First-principles data

## ZrSnO4 (space group Cmmm)
DFT-HSE06 results
cell volume (12 atoms): 149.0 Å³

## SrHf2TiN4 (space group R-3m)
DFT-r2SCAN results
volume of the conventional unit cell (hexagonal axes, 24 atoms): 295.0 Å³
volume per atom: 12.29 Å³